With r2SCAN+rVV10, we obtain for CsMo3Te3 [P63/m] a number of 5p electrons per tellurium atom in filled states of 4.5 and a Te 5p-band center vs. E_F (occupied states) of -3.48 eV.
Calculations on Cs2PaIBr5 [I4mm] with r2SCAN+rVV10 yield a number of 5p electrons per cesium atom in filled states of 6.0, a DOS-weighted average of E − E_VBM over occupied Cs 5p states of -8.92 eV, a number of 6d electrons per protactinium atom in filled states of 2.3, a number of 5f electrons per protactinium atom in filled states of 1.9, a DOS-weighted average of E − E_VBM over occupied Pa 5f states of -1.28 eV and a number of 5p electrons per iodine atom in filled states of 5.3.
Calculations on LiUTiS4 [Imma] with r²SCAN yield a number of 6d electrons per uranium atom in filled states of 2.4, a number of 5f electrons per uranium atom in filled states of 2.9, a U 5f-band center vs. E_F (occupied states) of -1.08 eV, a number of 3d electrons per titanium atom in filled states of 2.6, a Ti 3d-band center vs. E_F (occupied states) of -2.82 eV and a number of 3p electrons per sulfur atom in filled states of 4.6.
With r2SCAN+rVV10, we obtain for C10H10Na2O8S2 [P2_1/c, monoclinic] a number of 3p electrons per sulfur atom in filled states of 1.5 and a DOS-weighted average of E − E_VBM over occupied S 3p states of -6.95 eV.
With r²SCAN, we obtain for the Mg-Ga compound Mg13Ga16 [I-43m, cubic] a number of 4s electrons per gallium atom in filled states of 1.4, a Ga 4s-band center vs. E_F (occupied states) of -5.99 eV, a number of 4p electrons per gallium atom in filled states of 2.5 and a Ga 4p-band center vs. E_F (occupied states) of -3.66 eV.
Calculations on iron titanium silicide (Fe2TiSi) [P4/mmm, tetragonal] with r²SCAN yield a number of 3d electrons per iron atom in filled states of 7.1, a Fe 3d-band center vs. E_F (occupied states) of -2.43 eV, a number of 3d electrons per titanium atom in filled states of 3.0, a Ti 3d-band center vs. E_F (occupied states) of -3.16 eV, a number of 3p electrons per silicon atom in filled states of 3.0 and a Si 3p-band center vs. E_F (occupied states) of -5.01 eV.
Calculations on UOIBr2 [C2/m] with r2SCAN+rVV10 yield a number of 6d electrons per uranium atom in filled states of 1.9, a DOS-weighted average of E − E_VBM over occupied U 6d states of -3.81 eV, a number of 5f electrons per uranium atom in filled states of 2.7, a DOS-weighted average of E − E_VBM over occupied U 5f states of -1.53 eV, a number of 2p electrons per oxygen atom in filled states of 4.5 and a DOS-weighted average of E − E_VBM over occupied O 2p states of -4.49 eV.
Calculations on Pd2AgZn3 [P4/mmm] with r²SCAN yield a number of 4d electrons per palladium atom in filled states of 9.6, a Pd 4d-band center vs. E_F (occupied states) of -3.40 eV, a number of 4d electrons per silver atom in filled states of 9.9, an Ag 4d-band center vs. E_F (occupied states) of -5.42 eV, a number of 3d electrons per zinc atom in filled states of 10 and a Zn 3d-band center vs. E_F (occupied states) of -7.64 eV.
With r²SCAN, we obtain for In1 S6 Se2 Ti5 [C2/m, monoclinic] a number of 5s electrons per indium atom in filled states of 1.8, an In 5s-band center vs. E_F (occupied states) of -3.99 eV, a number of 5p electrons per indium atom in filled states of 1.0, a number of 3d electrons per titanium atom in filled states of 2.8, a Ti 3d-band center vs. E_F (occupied states) of -2.96 eV and a number of 4p electrons per selenium atom in filled states of 4.5.
Calculations on lanthanum rhodium gallium germanide (LaRh2GaGe) [I4mm, tetragonal] with r²SCAN yield a number of 5d electrons per lanthanum atom in filled states of 2.0, a La 5d-band center vs. E_F (occupied states) of -2.72 eV, a number of 4f electrons per lanthanum atom in filled states of 0.2, a La 4f-band center vs. E_F (occupied states) of -2.02 eV, a number of 4d electrons per rhodium atom in filled states of 8.3 and a Rh 4d-band center vs. E_F (occupied states) of -2.79 eV.
With r²SCAN, we obtain for Fe2Ni6Ge [C2/m] a number of 3d electrons per iron atom in filled states of 6.6, a Fe 3d-band center vs. E_F (occupied states) of -3.53 eV, a number of 3d electrons per nickel atom in filled states of 8.8, a Ni 3d-band center vs. E_F (occupied states) of -2.38 eV, a number of 4s electrons per germanium atom in filled states of 1.5 and a Ge 4s-band center vs. E_F (occupied states) of -10.15 eV.
With r2SCAN+rVV10, we obtain for thallium gold sulfide (TlAuS2) [P4/mbm, tetragonal] a number of 6s electrons per thallium atom in filled states of 1.9, a Tl 6s-band center vs. E_F (occupied states) of -4.91 eV, a number of 6p electrons per thallium atom in filled states of 1.0, a number of 5d electrons per gold atom in filled states of 9.1, an Au 5d-band center vs. E_F (occupied states) of -5.39 eV and a number of 3p electrons per sulfur atom in filled states of 4.5.
With r2SCAN+rVV10, we obtain for Ge2 K3 Pa1 Te6 [C2/m, monoclinic] a number of 3p electrons per potassium atom in filled states of 6.0, a DOS-weighted average of E − E_VBM over occupied K 3p states of -13.92 eV, a number of 6d electrons per protactinium atom in filled states of 2.9, a number of 5f electrons per protactinium atom in filled states of 1.7, a DOS-weighted average of E − E_VBM over occupied Pa 5f states of -0.83 eV and a number of 4s electrons per germanium atom in filled states of 1.9.
With r2SCAN+rVV10, we obtain for Al1 Br1 Hg1 Se1 [P3m1, trigonal] a number of 5d electrons per mercury atom in filled states of 10, a DOS-weighted average of E − E_VBM over occupied Hg 5d states of -4.75 eV, a number of 3p electrons per aluminum atom in filled states of 1.6, a number of 4p electrons per selenium atom in filled states of 4.6, a DOS-weighted average of E − E_VBM over occupied Se 4p states of -3.60 eV and a number of 4p electrons per bromine atom in filled states of 5.4.
Calculations on barium indium phosphide (Ba3InP3) [Cmce, orthorhombic] with r2SCAN+rVV10 yield a number of 5p electrons per barium atom in filled states of 6.0, a DOS-weighted average of E − E_VBM over occupied Ba 5p states of -12.99 eV, a number of 5s electrons per indium atom in filled states of 1.1, a DOS-weighted average of E − E_VBM over occupied In 5s states of -6.06 eV, a number of 5p electrons per indium atom in filled states of 2.0 and a number of 3p electrons per phosphorus atom in filled states of 4.6.
Calculations on strontium actinium ruthenium oxide (Sr2AcRuO6) [P2_1/c, monoclinic] with r²SCAN yield a number of 6d electrons per actinium atom in filled states of 1.2, a DOS-weighted average of E − E_VBM over occupied Ac 6d states of -2.71 eV, a number of 5f electrons per actinium atom in filled states of 0.5, a DOS-weighted average of E − E_VBM over occupied Ac 5f states of -2.05 eV, a number of 4d electrons per ruthenium atom in filled states of 5.5 and a DOS-weighted average of E − E_VBM over occupied Ru 4d states of -3.89 eV.
With r²SCAN, we obtain for the Sc-Ir-Ga compound Sc4IrGa3 [P4/mmm, tetragonal] a number of 4p electrons per gallium atom in filled states of 2.4 and a Ga 4p-band center vs. E_F (occupied states) of -2.71 eV.
Calculations on I1 Te1 V1 [P2_1/m, monoclinic] with r2SCAN+rVV10 yield a number of 5p electrons per iodine atom in filled states of 5.3 and a DOS-weighted average of E − E_VBM over occupied I 5p states of -3.39 eV.
With r²SCAN, we obtain for the Mn-Ni-Cu-Ga compound MnNiCuGa [F-43m, cubic] a number of 4s electrons per gallium atom in filled states of 1.3, a Ga 4s-band center vs. E_F (occupied states) of -7.46 eV, a number of 4p electrons per gallium atom in filled states of 2.9 and a Ga 4p-band center vs. E_F (occupied states) of -3.78 eV.
With r2SCAN+U, we obtain for Au1 Cr1 O8 S2 [C2/m, monoclinic] a number of 5d electrons per gold atom in filled states of 9.6, a DOS-weighted average of E − E_VBM over occupied Au 5d states of -0.93 eV, a number of 3d electrons per chromium atom in filled states of 4.0, a DOS-weighted average of E − E_VBM over occupied Cr 3d states of -3.29 eV, a number of 3p electrons per sulfur atom in filled states of 1.2 and a DOS-weighted average of E − E_VBM over occupied S 3p states of -7.79 eV.
Calculations on K3Y2NpTe6 [C2/m] with r2SCAN+rVV10 yield a number of 5s electrons per tellurium atom in filled states of 1.7, a DOS-weighted average of E − E_VBM over occupied Te 5s states of -10.60 eV, a number of 5p electrons per tellurium atom in filled states of 4.8 and a DOS-weighted average of E − E_VBM over occupied Te 5p states of -2.19 eV.
With r²SCAN, we obtain for potassium thallium zinc fluoride (KTl3Zn2F8) [P-3m1, trigonal] a number of 3d electrons per zinc atom in filled states of 9.9, a DOS-weighted average of E − E_VBM over occupied Zn 3d states of -3.10 eV, a number of 2p electrons per fluorine atom in filled states of 5.7 and a DOS-weighted average of E − E_VBM over occupied F 2p states of -2.18 eV.
With r²SCAN, we obtain for manganese iron nitride (Mn3FeN) [Cmmm, orthorhombic] a number of 3d electrons per manganese atom in filled states of 5.6, a Mn 3d-band center vs. E_F (occupied states) of -2.76 eV, a number of 3d electrons per iron atom in filled states of 6.7, a Fe 3d-band center vs. E_F (occupied states) of -2.71 eV, a number of 2p electrons per nitrogen atom in filled states of 4.4 and a N 2p-band center vs. E_F (occupied states) of -6.07 eV.
With r2SCAN+rVV10, we obtain for strontium indium nitride (Sr3InN) [C2/m, monoclinic] a number of 5s electrons per indium atom in filled states of 1.5, an In 5s-band center vs. E_F (occupied states) of -5.13 eV, a number of 5p electrons per indium atom in filled states of 2.9, an In 5p-band center vs. E_F (occupied states) of -1.09 eV, a number of 2p electrons per nitrogen atom in filled states of 4.8 and a N 2p-band center vs. E_F (occupied states) of -1.77 eV.